CsCuUTe4 (P21/m); r2SCAN+rVV10; unsigned on-site spin magnetic moment (U, w/ SOC) 1.87 μB
trigonal Sc₂Ge₂SeS₄ (P3̄m1); r²SCAN; bulk modulus B0 32 GPa
triclinic CaH₄P₂O₈ (P1̄); r2SCAN+rVV10; magnetic moment per atom 0.00 μB/atom
orthorhombic TaNiS₅ (Cmcm); r2SCAN+rVV10; RMS atomic displacement (Ni, a axis, 298 K) 0.076 Å; rms vibrational amplitude of Ni in the b direction at 298 K 0.097 Å; 298 K rms displacement ⟨u_c²⟩^(1/2) of nickel atoms 0.072 Å; RMS atomic displacement (Ta, a axis, 298 K) 0.064 Å; rms vibrational amplitude of Ta in the b direction at 298 K 0.092 Å; 298 K rms displacement ⟨u_c²⟩^(1/2) of tantalum atoms 0.072 Å